When BaSrCaSiCl2 (space group Imm2) is calculated with DFT-PBEsol (remark: doubtful: it relaxed to a cell whose proportions differ from the given one's by over 8%), the cell volume per atom is 30.6 Å^3/atom. We ran DFT-HSE06 on Ga₂Cu₂ScY (space group P-3m1, no. 164) (at 3 GPa) and found that its cell volume per atom is 17.5 Å^3/atom. We ran r²SCAN+U on CoCu₂SeO₆ (space group C2/c, no. 15) and found that its cell volume per atom is 10.4 Å^3/atom. We ran DFT-r2SCAN on Ti₂Sr₃O₅F₄ (space group I4/mmm, no. 139) and found that its cell volume per atom is 12.5 Å^3/atom. When WNb₂Ta₃ (space group Cmmm, no. 65) is calculated with r²SCAN+SOC, the cell volume per atom is 17.6 Å^3/atom. We ran vdW-DF-C09 on SnCsSb (space group P6₃mc, no. 186) and found that its cell volume per atom is 40.3 Å^3/atom. We ran r²SCAN+U on Ir₄NiCa₁₅O₂₄ (space group P2, no. 3) and found that its cell volume per atom is 12.6 Å^3/atom. When LaThNi2 (space group P21/m) is calculated with DFT-r2SCAN, the cell volume per atom is 22.2 Å^3/atom. We ran MS0 on Rh₂ZrSr (space group P4/mmm, no. 123) and found that its cell volume per atom is 20.3 Å^3/atom. We ran WC on GaMgIr₂ (space group Fm-3m, no. 225) and found that its cell volume per atom is 14.0 Å^3/atom. When ordered CaZn₀.₇₅Hg₀.₂₅As (space group P1, no. 1) is calculated with MACE-MPA-0 (machine-learned potential), the cell volume per atom is 24.1 Å^3/atom. When MgSbTe₂I (space group C2/m, no. 12) is calculated with DFT-HSE06, the cell volume per atom is 33.4 Å^3/atom. When Au₂PdNi₃Ta₂ (space group I2₁2₁2₁, no. 24) is calculated with SevenNet-l3i5 (machine-learned potential), the cell volume per atom is 14.6 Å^3/atom. We ran optPBE-vdW on Pt₂HfSe₆ (space group C2/m, no. 12) and found that its cell volume per atom is 24.2 Å^3/atom. When ZnMn₂N (space group Cmcm, no. 63) is calculated with DFT-r2SCAN, the cell volume per atom is 11.7 Å^3/atom. When WBaF₆ (space group Fm-3m, no. 225) (+2% uniaxial strain along [001]) is calculated with DFT-PBEsol, the cell volume per atom is 23.5 Å^3/atom.